DFT results

compound & space group & system & functional & remark & result & experiment \\
\hline
orthorhombic Ba$_{4}$GeSiS$_{8}$ & Pmc2$_{1}$ & - & DFT (r2SCAN) & - & density 3.98 g/cm^3; energy relative to competing phases 14 meV per atom; cohesive energy 4.67 eV/atom & - \\
cubic MoAlF$_{6}$ & Fm$\bar{3}$m & - & hybrid DFT (HSE06) & - & magnetic moment 0.38 μ_B/atom & - \\
orthorhombic Y$_{2}$RuIrGe$_{2}$ & Pmc2$_{1}$ & - & DFT (r2SCAN) & - & average partial charge on yttrium by Bader partitioning 1.67 e; average partial charge on ruthenium by Bader partitioning -1.02 e; average partial charge on iridium by Bader partitioning -1.51 e; average partial charge on germanium by Bader partitioning -0.41 e & - \\
monoclinic C$_{8}$H$_{8}$Cd$_{2}$N$_{16}$ & P2$_{1}$/c & - & DFT (r2SCAN) & - & non-SOC r2SCAN band gap 1.86 eV & - \\
tetragonal FeAlSn & I4mm & - & DFT (r2SCAN) & - & mean formation energy of a set of vacancies 0.35 eV & - \\
monoclinic Nd(OH)$_{2}$Cl & P2$_{1}$/m & hole-type charge carriers & r2SCAN with spin–orbit coupling & - & S (300 K, doping 1e+18 cm⁻³) 563 uV/K; S (300 K, doping 1e+19 cm⁻³) 367 uV/K; S (300 K, doping 1e+20 cm⁻³) 196 uV/K; S (300 K, doping 1e+21 cm⁻³) 103 uV/K & - \\
orthorhombic Ag$_{2}$H$_{2}$F$_{5}$ & Immm & - & DFT (r2SCAN) & - & length of lattice vector a 3.481 angstrom; lattice parameter b 4.918 angstrom; length of lattice vector c 14.00 angstrom; density 4.334 g/cm^3; ⟨d$_{NN}$⟩ 1.491 angstrom; shortest interatomic distance 1.011 angstrom & - \\
ThOHF & R-3m & - & rVV10 & - & lowest zone-center optical phonon frequency (negative if imaginary) 66.64 cm^-1 & - \\
trigonal MgCo(OH)$_{2}$Cl$_{2}$ & P3m1 & - & r2SCAN+U+rVV10 & - & formation energy per atom -1.59 eV/atom & - \\
RhRuF6 & R-3 & - & DFT (r2SCAN) & - & magnetic moment 0.00 μ_B/atom & - \\
triclinic K$_{4}$PuO$_{5}$ & P$\bar{1}$ & - & DFT (r2SCAN) & - & energy above the convex hull 6 meV per atom; cohesive energy 4.28 eV/atom; density 4.51 g/cm^3; ΔE$_{f}$ with SOC -2.246 eV/atom & - \\
rhombohedral Zr$_{2}$IrCo & R$\bar{3}$m & in the unit cell of Ti$_{2}$IrCo & HSE12s & - & magnetic moment 0.00 μ_B/atom & - \\
orthorhombic Y$_{7}$SbAs$_{5}$ & Cmcm & - & r2SCAN+rVV10 & - & ħω_p 1.92 eV; Fermi-surface rms average of v$_{F}$ 3.56 ×10⁵ m/s; product of electrical resistivity ρ and carrier mean free path λ 51.9 ×10⁻¹⁶ Ω m²; minimum plasma frequency 1.19 eV; plasma frequency along the direction where it is highest 2.36 eV; ρλ along the most favorable axis 34.3 ×10⁻¹⁶ Ω m² & - \\
hexagonal BaCo$_{2}$Ga$_{6}$Al$_{3}$ & P6/mmm & - & DFT (r2SCAN) & - & bulk modulus B$_{0}$ 87 GPa & - \\
SnHgAg₂Te₃S & Cm & point defect Vac_Ag, in the growth regime where the defect forms most readily & r2SCAN+rVV10 with HSE06 band edges & - & ΔE$_{f}$(q = 0) with the Fermi energy at the VBM 0.56 eV; ΔE$_{f}$(q = -1) with the Fermi energy at the VBM 0.59 eV & - \\
Bi2NiZrO6 & P21/c & - & r2SCAN+U & - & m$_{h}$* (6° from a*) 0.99 m0; m*$_{h}$,b 2.0 m0; hole eff. mass (6° from c) 3.6 m0 & - \\
orthorhombic SrBr$_{2}$ & Pnma & - & DFT (r2SCAN) & - & formation energy per atom -2.54 eV/atom & SrBr2 (P4/n): formation enthalpy -171.7 kcal/mol (298 K) \\
cubic CrMg$_{6}$ & Fm$\bar{3}$m & - & DFT (LDA) & not the ground state & magnetic moment 0.48 μ_B/atom & - \\
orthorhombic CsLiSO$_{4}$ & Pnma & N$_\text{O}$, 4c lattice site at (0.27, 0.25, 0.73) in reduced coordinates & r2SCAN with HSE06 band edges & The perfect crystal gains by a distortion that a defect or a carrier set off in another calculation, so it is probably unstable at 0 K, and these numbers are for the undistorted form & zero-phonon line for electron capture in charge state 0 3.83 eV; Franck–Condon shift for electron capture at charge 0 1.54 eV; average phonon energy for electron capture in charge state 0 87 meV; classical energy barrier to non-radiative electron capture by the defect in charge state 0 0.85 eV; photoluminescence peak energy for radiative recombination of a conduction-band electron with the defect in charge state 0 2.29 eV; emission bandwidth at 300 K for electron capture by a center of charge 0 0.89 eV & - \\
monoclinic HgP$_{2}$ & P2$_{1}$/c & - & DFT (r2SCAN) & - & formation energy per atom 0.01 eV/atom & - \\
monoclinic Li$_{3}$Mg$_{2}$SbO$_{6}$ & C2/m & - & r2SCAN shifted to the HSE06 gap & - & refractive index at 589 nm normal to the ab plane 1.75; n$_{b}$(589 nm) 1.77; real part of the refractive index for E ∥ a at 589 nm 1.78 & - \\
orthorhombic Dy$_{2}$Rh$_{3}$Si$_{5}$ & Ibam & - & DFT (r2SCAN) & - & density of states at the Fermi level 0.38 per eV per atom & - \\
KZn₂(HPO₄)(PO₄) & P1̄, triclinic & - & DFT (r2SCAN) & - & strongest IR peak position 3050 cm^-1; intensity of the strongest infrared line 2995 km/mol; summed IR intensity ΣI_IR 10191 km/mol; highest LO frequency of the IR-active modes 3102 cm^-1 & - \\
Ca2AsI & R-3m & - & hybrid DFT (HSE06) & - & high-frequency dielectric constant ε$_{∞}$ 5.56; refr. index 2.36; birefringence Δn 0.076; reflectivity below the band gap 0.163; α$_{e}$ 17.5 Å³ per formula unit & - \\